Computed values

Calculations on hexagonal FeCoP (space group P-62m) with DFT-LDA yield a magnetic moment per formula unit of 2.07 μB.
Calculations on hexagonal BaLa2Zn3Sn3 (space group P63/mmc) with r2SCAN meta-GGA yield a magnetic moment of 0.47 μB per formula unit.
Calculations on orthorhombic NaAuIn2 (space group Cmcm) with r2SCAN meta-GGA yield a net magnetic moment of 0.00 μB/formula unit.
Calculations on tetragonal MgHfN2 (space group I41/amd) with r2SCAN meta-GGA yield a total magnetic moment of 0.00 μB/formula unit.
Calculations on RuCoH3 (space group Cmcm) with DFT (PBE) (remark: another spin order may be lower) yield a total spin moment per formula unit of 2.18 μB.
Calculations on triclinic ScSn2SbS6 (space group P1) with rev-vdW-DF2 yield a total spin moment of 0.00 μB per formula unit.
Calculations on monoclinic InGa2AlO6 (space group C2/c) with HSE06 hybrid DFT yield a total magnetic moment per formula unit of 0.00 μB.
Calculations on tetragonal PdBeSi (space group P4/nmm) with DFT-LDA yield a magnetic moment per formula unit of 0.00 μB.
Calculations on orthorhombic Mn11CoGe4 (space group Pmm2) with r2SCAN meta-GGA yield a magnetic moment per formula unit of 17.79 μB.
Calculations on monoclinic Pb2OS (space group P21/m) with r2SCAN+rVV10 yield a net magnetic moment of 0.00 μB/formula unit.
Calculations on monoclinic CaNiNpO6 (space group C2/c) with r2SCAN+U yield a total spin moment per formula unit of 0.00 μB.
With r2SCAN meta-GGA, we obtain for trigonal MnZn2As2 (space group P-3m1) a total magnetic moment of 0.00 μB per formula unit.
With MS1, we obtain for monoclinic Fe6CoNi5 (space group P2/m) (remark: another spin order may be lower) a magnetic moment of 21.14 μB/formula unit.
With r2SCAN+rVV10, we obtain for tetragonal AgIn3P2Se2 (space group P-4m2) a magnetic moment of 0.00 μB per formula unit.
With r2SCAN+rVV10, we obtain for rhombohedral BaInPbH (space group R3m) a total magnetic moment of 0.00 μB per formula unit.
With r2SCAN meta-GGA, we obtain for TbAg2Si2 (space group I4/mmm) (remark: other calculations of this phase find no net moment) a magnetic moment of 5.96 μB/formula unit.